DFT results

At the DFT-r2SCAN level, TiCdTeO6 (P-31c) shows a Cd 4d orbital occupancy per atom of 9.9, an occupied Cd 4d band centre relative to the VBM of -5.78 eV, a Ti 3d orbital occupancy per atom of 1.9, an occupied Ti 3d band centre relative to the VBM of -2.90 eV, a Te 5s orbital occupancy per atom of 0.7 and an occupied Te 5s band centre relative to the VBM of -9.10 eV.

According to DFT-r2SCAN, PtK2O2 (Immm) has a K 3p orbital occupancy per atom of 5.9, an occupied K 3p band centre relative to the VBM of -14.38 eV, a Pt 5d orbital occupancy per atom of 8.4, an occupied Pt 5d band centre relative to the VBM of -2.71 eV, an O 2p orbital occupancy per atom of 5.1 and an occupied O 2p band centre relative to the VBM of -3.71 eV.

At the DFT-r2SCAN level, SnGaV6 (Amm2) shows a V 3d orbital occupancy per atom of 4.0, a band center ε_3d − E_F of occupied V states of -1.79 eV, a Ga 4s orbital occupancy per atom of 1.2, a band center ε_4s − E_F of occupied Ga states of -7.12 eV, a Ga 4p orbital occupancy per atom of 2.8 and a band center ε_4p − E_F of occupied Ga states of -2.92 eV.

At the r2SCAN+U level, CrMnKF6 (P-31c) shows a F 2p orbital occupancy per atom of 5.7 and an occupied F 2p band centre relative to the VBM of -4.13 eV.

According to r2SCAN+rVV10, BiSrSe2F (P4/nmm) has a F 2p orbital occupancy per atom of 5.8 and an occupied F 2p band centre relative to the VBM of -4.64 eV.

According to r2SCAN+U, spinel Mn3NiLi2O8 has a Ni 3d orbital occupancy per atom of 8.2, an occupied Ni 3d band centre relative to the VBM of -2.22 eV, a Mn 3d orbital occupancy per atom of 4.8, an occupied Mn 3d band centre relative to the VBM of -4.06 eV, an O 2p orbital occupancy per atom of 5.0 and an occupied O 2p band centre relative to the VBM of -3.07 eV.

According to r2SCAN+U, Fe2Na3O6 (C2) has a Fe 3d orbital occupancy per atom of 5.6, an occupied Fe 3d band centre relative to the VBM of -5.64 eV, an O 2p orbital occupancy per atom of 5.0 and an occupied O 2p band centre relative to the VBM of -2.62 eV.

According to DFT-r2SCAN, Pd3Rh2La (Cmmm) has a Pd 4d orbital occupancy per atom of 9.2 and a band center ε_4d − E_F of occupied Pd states of -3.03 eV.

According to DFT-r2SCAN, Al2IrSr (R3m) has an Ir 5d orbital occupancy per atom of 8.4, a band center ε_5d − E_F of occupied Ir states of -2.71 eV, an Al 3p orbital occupancy per atom of 2.4 and a band center ε_3p − E_F of occupied Al states of -3.08 eV.

At the DFT-r2SCAN level, Ga6Cu4La (P-6m2) shows a Ga 4s orbital occupancy per atom of 1.2, a band center ε_4s − E_F of occupied Ga states of -6.53 eV, a Ga 4p orbital occupancy per atom of 2.2 and a band center ε_4p − E_F of occupied Ga states of -4.01 eV.

At the r2SCAN+rVV10 level, C10H10Cl6N2Os (Ibam) shows a N 2p orbital occupancy per atom of 2.8, an occupied N 2p band centre relative to the VBM of -7.81 eV, a H 1s orbital occupancy per atom of 0.6, an occupied H 1s band centre relative to the VBM of -7.50 eV, an Os 5d orbital occupancy per atom of 6.0 and an occupied Os 5d band centre relative to the VBM of -3.42 eV.

At the DFT-r2SCAN level, Cu5PdLa2 (Cmcm) shows a La 5d orbital occupancy per atom of 2.3, a band center ε_5d − E_F of occupied La states of -2.58 eV, a La 4f orbital occupancy per atom of 0.2, a band center ε_4f − E_F of occupied La states of -2.15 eV, a Pd 4d orbital occupancy per atom of 9.3 and a band center ε_4d − E_F of occupied Pd states of -3.18 eV.